- Mn$_6$(PO$_4$)$_4$·H$_2$O (Cc, no. 9): r²SCAN+U m$_h$* along b 5.5 m₀, valence-band hole effective mass at an angle of 4° to the reciprocal axis a* 15 m₀
- Br4 I2 K2 U1 (C2/m, #12): r²SCAN+U valence-band hole effective mass at an angle of 18° to the reciprocal axis a* 7.4 m₀, m* of holes at 18° from the c-axis 14 m₀, m$_h$* along b 17 m₀
- K$_2$Sb$_2$Se$_3$S (P1, no. 1): r²SCAN+rVV10 hole effective mass at 19° from the a axis 0.65 m₀, hole effective mass at 17° from the b axis 1.0 m₀, hole effective mass at 13° from the c* axis 2.1 m₀
- Sr$_3$VO$_6$ (Cmc2$_1$, no. 36): DFT (r2SCAN) effective hole mass along the crystallographic c axis 11 m₀, a-axis hole effective mass 17 m₀
- Cs$_2$SrCrI$_6$ (C2/m, no. 12): r²SCAN+U+rVV10 hole effective mass at 2° from the a axis 1.9 m₀, m$_h$* along b 8.1 m₀, hole effective mass at 2° from the c* axis 9.0 m₀
- CaPd2F6 (C2/c): DFT (r2SCAN) m$_h$* along b 1.1 m₀, effective hole mass along the crystallographic c axis 2.9 m₀
- SiO2 (Ibam): DFT (r2SCAN) effective hole mass along the crystallographic c axis 2.6 m₀, m$_h$* along b 5.2 m₀, a-axis hole effective mass 16 m₀
- BaMn(PO4)2 (C2/m): r²SCAN+U m$_h$* along b 1.3 m₀, m* of holes at 37° from the c-axis 3.0 m₀, valence-band hole effective mass at an angle of 37° to the reciprocal axis a* 15 m₀
- RbNa2MnH6 (P21/c): DFT (r2SCAN) effective hole mass 8° away from the [10$\bar{1}$] direction 14 m₀, m$_h$* along b 17 m₀, effective hole mass 27° away from the [101] direction 25 m₀
- KAsO$_2$ (Pbcm, no. 57): DFT (r2SCAN) m$_h$* along b 6.6 m₀, a-axis hole effective mass 7.2 m₀, effective hole mass along the crystallographic c axis 8.0 m₀
- PbCrO$_4$ (P2$_1$/c, no. 14): DFT (r2SCAN) hole effective mass at 13° from the a axis 0.62 m₀, hole effective mass at 13° from the c* axis 1.7 m₀, m$_h$* along b 2.7 m₀
- ZnSb$_2$H$_4$F$_{16}$ (P$\bar{1}$, no. 2): r²SCAN+rVV10 effective hole mass 3° away from the [1$\bar{1}$1] direction 7.7 m₀, effective hole mass 7° away from the [1$\bar{1}$$\bar{1}$] direction 36 m₀